When In3GaTe2Se2 [F222] is calculated with PBE, the volume of the conventional unit cell is 973.8 Å³, the number of formula units Z is 4 and the volume per atom is 30.43 Å³. When Al1 Au3 Cu4 [P4/mmm, No. 123] is calculated with r²SCAN, the volume of the conventional unit cell is 113.2 Å³, the number of formula units Z is 1 and the volume per atom is 14.15 Å³. When Cd1 Co1 O1 S1 [P4/nmm, No. 129] is calculated with PBEsol, the volume of the conventional unit cell (8 atoms) is 116.5 Å³. We ran rigid-ion Morse (force field) on rutile-type zirconium dioxide and found that its volume of the conventional unit cell is 76.76 Å³, its number of atoms in the cell is 6 and its volume per atom is 12.79 Å³. We ran SevenNet-l3i5 (machine-learned potential) on La2Au4ZnGe [R-3m] and found that its volume of the conventional unit cell (hexagonal axes, 24 atoms) is 546.3 Å³. We ran r²SCAN+rVV10 on As7 Ga8 N1 [F-43m, No. 216] and found that its volume of the conventional unit cell is 1337 Å³ and its number of formula units Z is 4. When CGa4Cl6O [R3m] is calculated with LDA, the volume of the conventional unit cell (hexagonal axes, 36 atoms) is 835.2 Å³. We ran PBEsol on calcium indium sulfide [Fd-3m, No. 227] and found that its volume of the conventional unit cell (56 atoms) is 1365 Å³ and its volume per atom is 24.37 Å³. We ran WC on Co1 W1 [Pm-3m, No. 221] and found that its volume of the conventional unit cell is 26.29 Å³ and its number of formula units Z is 1. We ran PET-OMAD-S (machine-learned potential) on Al1 As2 Ga2 Sb1 [P3m1, No. 156] and found that its volume of the conventional unit cell (6 atoms) is 147.9 Å³ and its volume per atom is 24.66 Å³. When Al2 As1 Ga2 N3 [Cm, No. 8] is calculated with PBE, the volume of the conventional unit cell (Z = 2) is 221.0 Å³ and the volume per atom is 13.81 Å³. When CuAu-ordered InGaP2 [P-4m2] is calculated with CHGNet 0.3.0 (machine-learned potential), the volume of the conventional unit cell is 92.12 Å³, the number of formula units Z is 1 and the volume per atom is 23.03 Å³. When Ru1 Y1 Zn2 [I4/mmm, No. 139] is calculated with optB88-vdW, the volume of the conventional unit cell (8 atoms) is 137.7 Å³ and the volume per atom is 17.21 Å³. We ran r²SCAN on Ag3 S4 Ti1 Tl1 [P-43m, No. 215] and found that its volume of the conventional unit cell (Z = 1) is 233.6 Å³ and its volume per atom is 25.96 Å³. We ran r²SCAN on 6H-perovskite Ba3LaRu2O9 and found that its volume of the conventional unit cell is 465.6 Å³ and its number of formula units Z is 2. When Al2 C1 [P63/mmc, No. 194] is calculated with SevenNet-0 (machine-learned potential), the volume of the conventional unit cell (6 atoms) is 77.76 Å³ and the volume per atom is 12.96 Å³.